Simulation summary

Q: What does r2SCAN meta-GGA give for Ca<sub>3</sub>SbO<sub>6</sub> [C2/m, no. 12]?
A: The N(E<sub>F</sub>) is 0.16 per eV per atom.